crystal; symmetry; system; functional; remark; result
K2F3; Imma, No. 74; -; HSE06 hybrid DFT; -; largest absolute integrated magnetization in any F atomic sphere 0.48 μB
amorphous Sn68Al18In14 oxide; -; -; r2SCAN+rVV10; a learned potential made the glass; "harmonic c_V at 100 K 0.158 J g⁻¹ K⁻¹; harmonic c_V at 150 K 0.242 J g⁻¹ K⁻¹; harmonic c_V at 200 K 0.309 J g⁻¹ K⁻¹; harmonic c_V at 250 K 0.361 J g⁻¹ K⁻¹; harmonic c_V at 300 K 0.399 J g⁻¹ K⁻¹; harmonic c_V at 400 K 0.449 J g⁻¹ K⁻¹"
FeCo2PdNi4; P-4m2, No. 115; neutral nickel-on-iron antisite defect, 32-atom host supercell, chemical potentials taken from the elemental phases; r2SCAN meta-GGA; -; E_f 0.56 eV
Mg2SiSe4; Pnma, No. 62; -; r2SCAN meta-GGA; -; "average vibrational frequency of the magnesium atoms 206 cm-1; average vibrational frequency of the silicon atoms 367 cm-1; average vibrational frequency of the selenium atoms 144 cm-1"
Mg4AuBi; Pmc21; -; r2SCAN meta-GGA; -; "intraband plasma frequency 3.72 eV; v_F,rms 7.40 ×10⁵ m/s; resistivity–mean free path product (ρλ) 28.1 ×10⁻¹⁶ Ω m²; smallest principal plasma frequency 2.72 eV; largest principal plasma frequency 4.19 eV; electrical resistivity times electron mean free path (ρ·λ) for transport along the best axis 23.3 ×10⁻¹⁶ Ω m²"
Na2Li2SrP2; R-3m, No. 166; -; DFT (PBEsol); -; calculated E_g^dir 1.184 eV
R-diniobium pentoxide; -; +2.4% [001] uniaxial strain, lateral dimensions fixed; DFT (PBEsol); -; "harmonic mean of the directional hole effective masses 2.012 m0; energy difference ΔE with respect to the unstrained lattice 5.009 meV per atom; stress along the uniaxial loading direction (positive for tension) 4.596 GPa"
Sr4AgSn; C2/c; -; r2SCAN meta-GGA; -; "V_zz(Ag) 8.82 ×10²¹ V/m²; asymmetry parameter η of the Ag EFG tensor 0.04; V_zz(Sn) 7.63 ×10²¹ V/m²; asymmetry parameter η of the Sn EFG tensor 0.02"
Ni2FeO4; Fd-3m, No. 227; neutral vacancy on the oxygen sublattice, O-rich limit; r2SCAN meta-GGA; -; E_f 3.09 eV
Rb2LaNb2O7Cl; P4/mmm, No. 123; free holes; r2SCAN with spin–orbit coupling; -; "Seebeck coefficient S at T = 300 K and doping concentration 1e+18 cm⁻³ 754 uV/K; Seebeck coefficient S at T = 300 K and doping concentration 1e+19 cm⁻³ 556 uV/K; Seebeck coefficient S at T = 300 K and doping concentration 1e+20 cm⁻³ 358 uV/K; Seebeck coefficient S at T = 300 K and doping concentration 1e+21 cm⁻³ 162 uV/K"
LiSrBS3; Pnma, No. 62; n-type conduction; r2SCAN with spin–orbit coupling; -; "Seebeck coefficient S at T = 900 K and doping concentration 1e+18 cm⁻³ -679 uV/K; Seebeck coefficient S at T = 900 K and doping concentration 1e+19 cm⁻³ -481 uV/K; Seebeck coefficient S at T = 900 K and doping concentration 1e+20 cm⁻³ -288 uV/K; Seebeck coefficient S at T = 900 K and doping concentration 1e+21 cm⁻³ -120 uV/K"
Zr2Pd2AlBi; I-42d; -; r2SCAN with spin–orbit coupling; The undoped crystal's own electrons and holes change the coefficient by 10 μV/K or more up to 10¹⁹ per cm³ at 600 K and up to 10²⁰ at 900 K, and the second set's often at heavier doping and lower temperature too. Those values, of which some even have their sign reversed, hang on the gap, and on giving electrons and holes the same relaxation time. HSE06 gives these bands a gap of 0.68 eV; "thermopower S (undoped, a direction, 300 K) -472 uV/K; thermopower S (undoped, a direction, 600 K) -239 uV/K; thermopower S (undoped, a direction, 900 K) -195 uV/K; undoped thermopower at 300 K with ∇T along c -280 uV/K; undoped thermopower at 600 K with ∇T along c -290 uV/K; undoped thermopower at 900 K with ∇T along c -240 uV/K"